Within r²SCAN, the lithium chromium titanium sulfide Li4CrTi3S8 (No. 8) is found to have a Vzz at the Cr nucleus of -0.99 ×10²¹ V/m², an EFG asymmetry parameter η at the Cr site of 0.09, a magnitude of CQ(Cr) of 3.58 MHz and a max. NQR freq. (Cr) of 1.79 MHz.
Within r²SCAN, AsBePSn (No. 9) is found to have a Vzz at the Be nucleus of -0.131 ×10²¹ V/m², an EFG asymmetry parameter η at the Be site of 0.49, a magnitude of CQ(Be) of 0.167 MHz, a max. NQR freq. (Be) of 0.087 MHz, a Vzz at the Sn nucleus of 1.44 ×10²¹ V/m² and an EFG asymmetry parameter η at the Sn site of 0.16.
Within r²SCAN, Bi2MgO5 (Pbca) is found to have a Vzz at the Mg nucleus of -1.56 ×10²¹ V/m², an EFG asymmetry parameter η at the Mg site of 0.80, a magnitude of CQ(Mg) of 7.52 MHz and a max. NQR freq. (Mg) of 2.06 MHz.
Within r²SCAN, Ag2NbO6P (No. 12) is found to have a Vzz at the Ag nucleus of -8.81 ×10²¹ V/m², an EFG asymmetry parameter η at the Ag site of 0.20, a Vzz at the Nb nucleus of -7.20 ×10²¹ V/m², an EFG asymmetry parameter η at the Nb site of 0.59, a magnitude of CQ(Nb) of 55.7 MHz and a max. NQR freq. (Nb) of 9.02 MHz.
intermetallic ScMnCo4 (No. 216) was studied in r²SCAN, where its Vzz at the Sc nucleus equals 0.00 ×10²¹ V/m², its Vzz at the Mn nucleus equals 0.00 ×10²¹ V/m², its Vzz at the Co nucleus equals -3.18 ×10²¹ V/m², its EFG asymmetry parameter η at the Co site equals 0.00, its magnitude of CQ(Co) equals 32.3 MHz and its max. NQR freq. (Co) equals 6.91 MHz.
Within r²SCAN, the calcium nickel rhodium germanide Ca2Ni3RhGe4 (No. 115) is found to have a Vzz at the Ca nucleus of 0.68 ×10²¹ V/m², an EFG asymmetry parameter η at the Ca site of 0.23, a magnitude of CQ(Ca) of 0.671 MHz, a max. NQR freq. (Ca) of 0.143 MHz, a Vzz at the Rh nucleus of -0.91 ×10²¹ V/m² and an EFG asymmetry parameter η at the Rh site of 0.00.
Within r²SCAN, Al2O9P2Tl2 (No. 2) is found to have a Vzz at the P nucleus of -3.13 ×10²¹ V/m² and an EFG asymmetry parameter η at the P site of 0.24.
RbTiSnCl6 (C2) was studied in r2SCAN+U+rVV10, where its Vzz at the Rb nucleus equals -2.31 ×10²¹ V/m², its EFG asymmetry parameter η at the Rb site equals 0.99, its magnitude of CQ(Rb) equals 7.47 MHz, its max. NQR freq. (Rb) equals 4.29 MHz, its Vzz at the Ti nucleus equals 6.22 ×10²¹ V/m² and its EFG asymmetry parameter η at the Ti site equals 0.02.
Within r²SCAN, intermetallic Hf4PtGa (No. 124) is found to have a Vzz at the Ga nucleus of 7.27 ×10²¹ V/m² and an EFG asymmetry parameter η at the Ga site of 0.00.
the radium cobalt nitride RaCo2N2 (No. 140) was studied in r²SCAN, where its Vzz at the N nucleus equals 2.66 ×10²¹ V/m², its EFG asymmetry parameter η at the N site equals 0.94, its magnitude of CQ(N) equals 1.31 MHz and its max. NQR freq. (N) equals 1.29 MHz.
Within r²SCAN, the calcium manganese silver phosphide CaMnAgP (No. 129) is found to have a Vzz at the Ca nucleus of -1.54 ×10²¹ V/m², an EFG asymmetry parameter η at the Ca site of 0.00, a magnitude of CQ(Ca) of 1.52 MHz, a max. NQR freq. (Ca) of 0.326 MHz, a Vzz at the Mn nucleus of 1.40 ×10²¹ V/m² and an EFG asymmetry parameter η at the Mn site of 0.00.
Within r2SCAN+U, the titanium tantalum oxide TiTaO4 (No. 109) is found to have a Vzz at the Ti nucleus of 3.33 ×10²¹ V/m², an EFG asymmetry parameter η at the Ti site of 0.06, a magnitude of CQ(Ti) of 19.9 MHz, a max. NQR freq. (Ti) of 4.26 MHz, a Vzz at the Ta nucleus of -10.6 ×10²¹ V/m² and an EFG asymmetry parameter η at the Ta site of 0.38.
intermetallic Y2ScAl2 (No. 71) was studied in r²SCAN, where its Vzz at the Sc nucleus equals 5.91 ×10²¹ V/m², its EFG asymmetry parameter η at the Sc site equals 0.51, its magnitude of CQ(Sc) equals 31.5 MHz and its max. NQR freq. (Sc) equals 6.56 MHz.
Within r²SCAN, the lithium protactinium selenide Li3PaSe4 (No. 13) is found to have a Vzz at the Pa nucleus of 4.55 ×10²¹ V/m² and an EFG asymmetry parameter η at the Pa site of 0.75.
Within r²SCAN, C2GeSc4Si (No. 187) is found to have a Vzz at the Ge nucleus of -27.9 ×10²¹ V/m², an EFG asymmetry parameter η at the Ge site of 0.00, a magnitude of CQ(Ge) of 132 MHz, a max. NQR freq. (Ge) of 22.0 MHz, a Vzz at the Si nucleus of -10.7 ×10²¹ V/m² and an EFG asymmetry parameter η at the Si site of 0.00.
AlCo2Ir2Mn2Si (No. 115) was studied in r²SCAN, where its Vzz at the Co nucleus equals -0.84 ×10²¹ V/m², its EFG asymmetry parameter η at the Co site equals 0.96, its magnitude of CQ(Co) equals 8.53 MHz, its max. NQR freq. (Co) equals 1.65 MHz, its Vzz at the Al nucleus equals -0.13 ×10²¹ V/m² and its EFG asymmetry parameter η at the Al site equals 0.00.
Within r2SCAN+U, the cesium indium uranium bromide CsInUBr6 (No. 163) is found to have a Vzz at the Cs nucleus of 0.84 ×10²¹ V/m², an EFG asymmetry parameter η at the Cs site of 0.00, a magnitude of CQ(Cs) of 0.070 MHz, a max. NQR freq. (Cs) of 0.015 MHz, a Vzz at the In nucleus of 1.47 ×10²¹ V/m² and an EFG asymmetry parameter η at the In site of 0.00.
Within r²SCAN, O4SrTe (No. 15) is found to have a Vzz at the Sr nucleus of -10.7 ×10²¹ V/m², an EFG asymmetry parameter η at the Sr site of 0.33, a magnitude of CQ(Sr) of 78.6 MHz, a max. NQR freq. (Sr) of 13.0 MHz, a Vzz at the Te nucleus of -9.54 ×10²¹ V/m² and an EFG asymmetry parameter η at the Te site of 0.58.
Within r2SCAN+rVV10, Ag2SbTe2Se (Cmc21) is found to have a Vzz at the Te nucleus of 25.8 ×10²¹ V/m², an EFG asymmetry parameter η at the Te site of 0.08, a Vzz at the Se nucleus of 23.5 ×10²¹ V/m² and an EFG asymmetry parameter η at the Se site of 0.52.
NiSBr (Pmmn) was studied in r2SCAN+rVV10, where its Vzz at the Ni nucleus equals -5.66 ×10²¹ V/m², its EFG asymmetry parameter η at the Ni site equals 0.06, its magnitude of CQ(Ni) equals 22.2 MHz, its max. NQR freq. (Ni) equals 11.1 MHz, its Vzz at the S nucleus equals -3.08 ×10²¹ V/m² and its EFG asymmetry parameter η at the S site equals 0.88.
CsInSnCl6 (P312) was studied in r2SCAN+rVV10, where its Vzz at the Cs nucleus equals -3.98 ×10²¹ V/m², its EFG asymmetry parameter η at the Cs site equals 0.00, its magnitude of CQ(Cs) equals 0.330 MHz, its max. NQR freq. (Cs) equals 0.071 MHz, its Vzz at the In nucleus equals -0.38 ×10²¹ V/m² and its EFG asymmetry parameter η at the In site equals 0.00.
Within r²SCAN, intermetallic LaYPtZn (No. 38) is found to have a Vzz at the La nucleus of 2.10 ×10²¹ V/m², a magnitude of CQ(La) of 10.5 MHz, a max. NQR freq. (La) of 2.24 MHz, a Vzz at the Y nucleus of 3.99 ×10²¹ V/m² and an EFG asymmetry parameter η at the Y site of 0.11.
C16H15FN4O (P-1) was studied in r2SCAN+rVV10, where its Vzz at the O nucleus equals -14.6 ×10²¹ V/m², its EFG asymmetry parameter η at the O site equals 0.25, its magnitude of CQ(O) equals 9.03 MHz, its max. NQR freq. (O) equals 2.68 MHz, its Vzz at the F nucleus equals 27.4 ×10²¹ V/m² and its EFG asymmetry parameter η at the F site equals 0.14.
Within r²SCAN, the hafnium palladium bismuth antimonide Hf3Pd4Bi2Sb2 (No. 121) is found to have a Vzz at the Bi nucleus of 9.43 ×10²¹ V/m², an EFG asymmetry parameter η at the Bi site of 0.01, a magnitude of CQ(Bi) of 96.2 MHz, a max. NQR freq. (Bi) of 16.0 MHz, a Vzz at the Sb nucleus of -7.55 ×10²¹ V/m² and an EFG asymmetry parameter η at the Sb site of 0.09.
intermetallic HfPd7Ga2 (No. 139) was studied in r²SCAN, where its Vzz at the Hf nucleus equals -3.58 ×10²¹ V/m², its EFG asymmetry parameter η at the Hf site equals 0.00, its magnitude of CQ(Hf) equals 292 MHz, its max. NQR freq. (Hf) equals 62.5 MHz, its Vzz at the Ga nucleus equals -0.97 ×10²¹ V/m² and its EFG asymmetry parameter η at the Ga site equals 0.00.
intermetallic Ca2RhIr3Sn4 (No. 115) was studied in r²SCAN, where its Vzz at the Ca nucleus equals 0.90 ×10²¹ V/m², its EFG asymmetry parameter η at the Ca site equals 0.27, its magnitude of CQ(Ca) equals 0.888 MHz, its max. NQR freq. (Ca) equals 0.189 MHz and its EFG asymmetry parameter η at the Rh site equals 0.00.
Within r²SCAN, intermetallic YZr2Zn6 (No. 191) is found to have a Vzz at the Y nucleus of -2.99 ×10²¹ V/m², an EFG asymmetry parameter η at the Y site of 0.00, a Vzz at the Zr nucleus of -10.9 ×10²¹ V/m², an EFG asymmetry parameter η at the Zr site of 0.00, a magnitude of CQ(Zr) of 46.5 MHz and a max. NQR freq. (Zr) of 14.0 MHz.
Sr2Pd8P (Amm2) was studied in r²SCAN, where its Vzz at the Sr nucleus equals 2.17 ×10²¹ V/m², its EFG asymmetry parameter η at the Sr site equals 0.63, its magnitude of CQ(Sr) equals 16.0 MHz, its max. NQR freq. (Sr) equals 2.58 MHz, its Vzz at the P nucleus equals -2.48 ×10²¹ V/m² and its EFG asymmetry parameter η at the P site equals 1.
Br10C12O (No. 2) was studied in r2SCAN+rVV10, where its Vzz at the O nucleus equals 18.9 ×10²¹ V/m², its EFG asymmetry parameter η at the O site equals 0.73, its magnitude of CQ(O) equals 11.7 MHz and its max. NQR freq. (O) equals 3.25 MHz.
Within r²SCAN, the hafnium zirconium antimonide HfZrSb (No. 129) is found to have a Vzz at the Hf nucleus of 5.43 ×10²¹ V/m², an EFG asymmetry parameter η at the Hf site of 0.00, a magnitude of CQ(Hf) of 443 MHz, a max. NQR freq. (Hf) of 94.8 MHz, a Vzz at the Zr nucleus of -7.89 ×10²¹ V/m² and an EFG asymmetry parameter η at the Zr site of 0.00.
the rubidium cerium indium chloride RbCeIn2Cl6 (No. 146) was studied in r2SCAN+U, where its Vzz at the Rb nucleus equals 2.73 ×10²¹ V/m², its EFG asymmetry parameter η at the Rb site equals 0.00, its magnitude of CQ(Rb) equals 8.81 MHz and its max. NQR freq. (Rb) equals 4.41 MHz.
the silver ruthenium fluoride Ag3RuF8 (No. 21) was studied in r²SCAN, where its Vzz at the Ru nucleus equals 9.57 ×10²¹ V/m², its EFG asymmetry parameter η at the Ru site equals 0.25, its magnitude of CQ(Ru) equals 106 MHz and its max. NQR freq. (Ru) equals 31.5 MHz.